Simulation summary

Q: What does r²SCAN+rVV10 and r²SCAN give for CuGa4AlTe8 (space group P-42m)?
A: The conduction-band Fröhlich electron–phonon coupling constant is 0.265, the electron polaron binding energy is 6.5 meV, the electron-polaron mass m_pol is 0.34 m₀ and the ⟨ħω_LO⟩ is 25 meV.

Task: estimate the r2SCAN meta-GGA result for triclinic Cs2In2(Te4O10)(TeO3)2 (space group P-1, #2).
Answer: conduction-band Fröhlich electron–phonon coupling constant 7.37, Fröhlich coupling constant α for holes 6.36 and ⟨ħω_LO⟩ 39 meV

Q: What does r2SCAN meta-GGA give for cubic Sr2Ta2O7 (space group Fd-3m, #227)?
A: The conduction-band Fröhlich electron–phonon coupling constant is 2.69, the electron polaron binding energy is 205 meV, the electron-polaron mass m_pol is 1.4 m₀, the Fröhlich coupling constant α for holes is 3.89, the hole-polaron binding energy E_b is 302 meV and the hole polaron effective mass is 4.7 m₀.

Task: estimate the r²SCAN+rVV10 and r²SCAN result for monoclinic Pb2HgO2Cl2 (space group C2/m, #12).
Answer: conduction-band Fröhlich electron–phonon coupling constant 2.81, electron polaron binding energy 76 meV, electron-polaron mass m_pol 0.91 m₀, Fröhlich coupling constant α for holes 3.88, hole-polaron binding energy E_b 107 meV and hole polaron effective mass 2.4 m₀

Task: estimate the r²SCAN+rVV10 and r²SCAN result for tetragonal CsNaTe (space group P4/nmm, #129).
Answer: conduction-band Fröhlich electron–phonon coupling constant 1.80, electron polaron binding energy 27 meV, electron-polaron mass m_pol 0.34 m₀, Fröhlich coupling constant α for holes 4.03, hole-polaron binding energy E_b 63 meV and hole polaron effective mass 3.8 m₀

Task: estimate the r2SCAN meta-GGA result for Na3Sr(CO3)(PO4) (space group P21).
Answer: conduction-band Fröhlich electron–phonon coupling constant 4.41, electron polaron binding energy 197 meV, electron-polaron mass m_pol 1.7 m₀, Fröhlich coupling constant α for holes 15.3 and ⟨ħω_LO⟩ 42 meV

Task: estimate the r²SCAN+rVV10 and r²SCAN result for rock-salt RbI (space group Fm-3m, #225).
Answer: conduction-band Fröhlich electron–phonon coupling constant 2.80, electron polaron binding energy 39 meV, electron-polaron mass m_pol 0.59 m₀, Fröhlich coupling constant α for holes 6.43 and ⟨ħω_LO⟩ 13 meV

Q: What does r2SCAN meta-GGA give for monoclinic Zn2VO3(PO4) (space group Cm, #8)?
A: The conduction-band Fröhlich electron–phonon coupling constant is 7.46, the Fröhlich coupling constant α for holes is 4.12, the hole-polaron binding energy E_b is 257 meV and the ⟨ħω_LO⟩ is 58 meV.

Q: What does r²SCAN+rVV10 and r²SCAN give for hexagonal Rb6HgSe4 (space group P63mc, #186)?
A: The conduction-band Fröhlich electron–phonon coupling constant is 1.92, the electron polaron binding energy is 35 meV, the electron-polaron mass m_pol is 0.45 m₀, the Fröhlich coupling constant α for holes is 5.73 and the ⟨ħω_LO⟩ is 18 meV.

Q: What does r2SCAN meta-GGA give for rhombohedral CsMgH3 (space group R-3m, #166)?
A: The conduction-band Fröhlich electron–phonon coupling constant is 1.26, the electron polaron binding energy is 136 meV, the electron-polaron mass m_pol is 0.51 m₀, the Fröhlich coupling constant α for holes is 2.38 and the hole-polaron binding energy E_b is 260 meV.

Task: estimate the r2SCAN meta-GGA result for rhombohedral Ba2Zn(BO3)2 (space group R-3m, #166).
Answer: conduction-band Fröhlich electron–phonon coupling constant 2.42, electron polaron binding energy 132 meV, electron-polaron mass m_pol 0.75 m₀, Fröhlich coupling constant α for holes 4.74, hole-polaron binding energy E_b 258 meV and ⟨ħω_LO⟩ 53 meV

Q: What does r2SCAN meta-GGA give for defect chalcopyrite ZnGa2Se4?
A: The conduction-band Fröhlich electron–phonon coupling constant is 0.411, the electron polaron binding energy is 12 meV, the electron-polaron mass m_pol is 0.18 m₀, the Fröhlich coupling constant α for holes is 0.879, the hole-polaron binding energy E_b is 26 meV and the ⟨ħω_LO⟩ is 29 meV.

Task: estimate the r2SCAN meta-GGA result for δ1-LiZnPO4.
Answer: conduction-band Fröhlich electron–phonon coupling constant 2.19, electron polaron binding energy 158 meV, electron-polaron mass m_pol 0.82 m₀, Fröhlich coupling constant α for holes 5.85 and ⟨ħω_LO⟩ 70 meV

Task: estimate the r2SCAN meta-GGA result for monoclinic KYW2O8.
Answer: conduction-band Fröhlich electron–phonon coupling constant 5.37, electron polaron binding energy 377 meV, Fröhlich coupling constant α for holes 7.37 and ⟨ħω_LO⟩ 65 meV

Q: What does r²SCAN+rVV10 and r²SCAN give for tetragonal AlPS4 (space group P-42c, #112)?
A: The conduction-band Fröhlich electron–phonon coupling constant is 1.10, the electron polaron binding energy is 59 meV, the electron-polaron mass m_pol is 1.5 m₀, the Fröhlich coupling constant α for holes is 1.11, the hole-polaron binding energy E_b is 59 meV and the hole polaron effective mass is 1.6 m₀.

Task: estimate the r²SCAN+rVV10 and r²SCAN result for triclinic ordered Sb2Se2.25S0.75 (space group P-1, #2).
Answer: conduction-band Fröhlich electron–phonon coupling constant 1.14, electron polaron binding energy 21 meV, electron-polaron mass m_pol 0.52 m₀, Fröhlich coupling constant α for holes 1.53, hole-polaron binding energy E_b 30 meV and hole polaron effective mass 1.3 m₀